Task: estimate the DFT (PBEsol) result for HfGeS (space group P4/nmm, #129).
Answer: resistivity from phonons at 300 K (in the basal plane) 12.59 μΩ cm, resistivity from phonons at 300 K (along c) 103.0 μΩ cm, electron-phonon coupling constant λ 0.185 and electrons' mean free path at 300 K 15.33 nm

Q: What does r2SCAN meta-GGA give for BaCuGe3 (space group I4mm)?
A: The resistivity from phonons at 300 K (in the basal plane) is 10.77 μΩ cm, the resistivity from phonons at 300 K (along c) is 75.52 μΩ cm, the electron-phonon coupling constant λ is 0.302 and the electrons' mean free path at 300 K is 14.34 nm.

Q: What does r2SCAN meta-GGA give for Ir (+0.8% isotropic strain within the (111) plane)?
A: The resistivity from phonons at 300 K (in the basal plane) is 5.002 μΩ cm, the resistivity from phonons at 300 K (along c) is 5.023 μΩ cm, the electron-phonon coupling constant λ is 0.446 and the electrons' mean free path at 300 K is 8.069 nm.
Experimentally, unstrained Ir (Fm-3m) has a resistivity of 5.3 μΩ cm (293 K) and an electron–phonon coupling constant of 0.34 (by McMillan's formula, from Tc and Debye temperature with mu* = 0.13).

Q: What does r2SCAN meta-GGA give for V3PdCu (space group I4mm)?
A: The resistivity from phonons at 300 K (in the basal plane) is 32.43 μΩ cm, the resistivity from phonons at 300 K (along c) is 68.33 μΩ cm, the electron-phonon coupling constant λ is 0.461 and the electrons' mean free path at 300 K is 3.912 nm.

Q: What does DFT (PBEsol) give for Sc$_{2}$S (space group P6$_{3}$/mmc, #194)?
A: The resistivity from phonons at 300 K (in the basal plane) is 87.07 μΩ cm, the resistivity from phonons at 300 K (along c) is 60.70 μΩ cm, the electron-phonon coupling constant λ is 0.542 and the electrons' mean free path at 300 K is 1.819 nm.

Q: What does r2SCAN meta-GGA give for Y3Pt2CuAl3 (space group P-62m)?
A: The resistivity from phonons at 300 K (in the basal plane) is 37.42 μΩ cm, the resistivity from phonons at 300 K (along c) is 15.98 μΩ cm, the electron-phonon coupling constant λ is 0.439 and the electrons' mean free path at 300 K is 5.739 nm.

Q: What does r2SCAN meta-GGA give for Nb$_{2}$In (space group I4/mmm, #139)?
A: The resistivity from phonons at 300 K (in the basal plane) is 21.97 μΩ cm, the resistivity from phonons at 300 K (along c) is 106.4 μΩ cm, the electron-phonon coupling constant λ is 0.450 and the electrons' mean free path at 300 K is 4.634 nm.

Task: estimate the r2SCAN meta-GGA result for Y$_{4}$NiCu$_{3}$ (space group P4/mmm, #123).
Answer: resistivity from phonons at 300 K (in the basal plane) 21.73 μΩ cm, resistivity from phonons at 300 K (along c) 24.23 μΩ cm, electron-phonon coupling constant λ 0.447 and electrons' mean free path at 300 K 5.134 nm

Q: What does r2SCAN meta-GGA give for TiMo$_{2}$Al$_{2}$ (space group P4/mbm, #127) (remark: doubtful)?
A: The resistivity from phonons at 300 K (in the basal plane) is 93.19 μΩ cm, the resistivity from phonons at 300 K (along c) is 56.10 μΩ cm, the electron-phonon coupling constant λ is 0.264 and the electrons' mean free path at 300 K is 4.910 nm.

Q: What does r2SCAN meta-GGA give for rock-salt ZrN (space group Fm-3m) (-2.4% uniaxial strain along [001])?
A: The resistivity from phonons at 300 K (in the basal plane) is 15.29 μΩ cm, the resistivity from phonons at 300 K (along c) is 11.30 μΩ cm, the electron-phonon coupling constant λ is 0.837 and the electrons' mean free path at 300 K is 5.001 nm.
In the lab, unstrained ZrN (Fm-3m) shows an electron–phonon coupling constant of 0.67. In the lab, unstrained ZrN (cubic (A1), Fm-3m) shows a resistivity of 13.6 μΩ cm. In the lab, unstrained ZrN (fcc, Fm-3m) shows a resistivity of 21 μΩ cm.

Q: What does DFT (PBEsol) give for BaAu (space group R$\bar{3}$m, #166)?
A: The resistivity from phonons at 300 K (in the basal plane) is 36.02 μΩ cm, the resistivity from phonons at 300 K (along c) is 33.89 μΩ cm, the electron-phonon coupling constant λ is 0.201 and the electrons' mean free path at 300 K is 10.34 nm.